Simulation summary

CaBiO(PO4) in No. 2 | r2SCAN | mean on-site interatomic force constant (IFC) for Ca: 113 N/m | mean on-site interatomic force constant (IFC) for Bi: 246 N/m | mean on-site interatomic force constant (IFC) for P: 990 N/m | mean on-site interatomic force constant (IFC) for O: 287 N/m
Li2PdGa in No. 216 | r2SCAN | mean on-site interatomic force constant (IFC) for Li: 51 N/m | mean on-site interatomic force constant (IFC) for Pd: 82 N/m | mean on-site interatomic force constant (IFC) for Ga: 88 N/m